{"formula": "CuTl₂BrCl₃", "sg": "Cmmm, no. 65", "xc": "r2SCAN+U+rVV10", "energy above the convex hull [meV per atom]": 39, "calculated density [g/cc]": 6.12, "energy of formation including the spin-orbit interaction [eV per atom]": -0.847}
{"formula": "Cu₂SrO₂", "sg": "I4₁/amd, no. 141", "case": "+0.5% biaxial strain in the (001) plane", "xc": "PBEsol", "lowest zone-center optical phonon frequency (negative if imaginary) [cm^-1]": 53.51, "directionally averaged lattice thermal conductivity κ_L at room temperature [W/(m·K)]": 2.111, "lattice thermal conductivity perpendicular to the c axis at room temperature [W/(m·K)]": 1.975, "lattice thermal conductivity κ_L along c at room temperature [W/(m·K)]": 2.383, "orientation-averaged phonon thermal conductivity at room temperature for isotopically pure material [W/(m·K)]": 2.118}
{"formula": "FeAgKCl₅", "sg": "C2/c, no. 15", "xc": "r2SCAN+U+rVV10", "energy above the convex hull [meV per atom]": 35, "calculated density [g/cc]": 2.90}
{"formula": "YCm₄N₅", "sg": "I4/m, no. 87", "xc": "r2SCAN", "magnetic moment at the Y site [μ_B]": 0.06, "Cm magnetic moment [μ_B]": 6.49}
{"formula": "GaNiYGe₂", "sg": "Cmmm, no. 65", "xc": "r2SCAN", "reflectivity (450 nm) [%]": 50, "reflectivity (550 nm) [%]": 51, "reflectivity (633 nm) [%]": 49, "reflectivity (650 nm) [%]": 48}
{"formula": "VMgBO₄", "sg": "Cmcm, no. 63", "xc": "r2SCAN with spin–orbit coupling", "V orbital moment for magnetization along [0.02 1 0] [μ_B]": -0.036, "orbital moment of V for c-axis magnetisation [μ_B]": -0.028}
{"formula": "Ga₂Ni₂LaMg", "sg": "P-3m1, no. 164", "xc": "LDA", "DOS within ~0.2 eV of E_F [states/eV per atom]": 0.624}
{"formula": "wurtzite GaN", "sg": "P63mc", "case": "Fe on Ga's site, in the growth that favours it most", "xc": "r2SCAN with HSE06 band edges", "formation energy in the +3 charge state with the Fermi level at the valence band maximum [eV]": 0.94, "formation energy in the +2 charge state with the Fermi level at the valence band maximum [eV]": 0.75, "formation energy in the +1 charge state with the Fermi level at the valence band maximum [eV]": 0.90, "formation energy in the 0 charge state with the Fermi level at the valence band maximum [eV]": 1.43, "formation energy in the -1 charge state with the Fermi level at the valence band maximum [eV]": 4.46}